First-principles data

At the MACE-MPA-0 (machine-learned potential) level, Sb2O2Te in I4/mmm shows a lowest Γ-point phonon frequency excluding acoustic modes (imaginary reported as negative) of -73.64 cm⁻¹.
According to PBEsol, Co3IrGeSi3 in R3 has a lowest Γ-point phonon frequency excluding acoustic modes (imaginary reported as negative) of 136.3 cm⁻¹.
At the SevenNet-l3i5 (machine-learned potential) level, Hf3VP4 in P3m1 shows a lowest Γ-point phonon frequency excluding acoustic modes (imaginary reported as negative) of 72.38 cm⁻¹.
According to HSE06, bixbyite alumina in Ia-3 has a lowest Γ-point phonon frequency excluding acoustic modes (imaginary reported as negative) of 247.3 cm⁻¹.
According to Stillinger-Weber (force field), CdHgZn2Te4 in Cm (+2% [100] uniaxial strain, lateral dimensions fixed) has a lowest Γ-point phonon frequency excluding acoustic modes (imaginary reported as negative) of 47.98 cm⁻¹.
At the PET-OMat-S (machine-learned potential) level, SrPtO3 in Imma shows a lowest Γ-point phonon frequency excluding acoustic modes (imaginary reported as negative) of 40.83 cm⁻¹.
According to PBEsol, Pb2Sn2HgTe5 in Cm has a lowest Γ-point phonon frequency excluding acoustic modes (imaginary reported as negative) of 16.25 cm⁻¹.
At the PET-OMat-S (machine-learned potential) level, Ru2Cu4Al5In3 in C2 shows a lowest Γ-point phonon frequency excluding acoustic modes (imaginary reported as negative) of 28.20 cm⁻¹.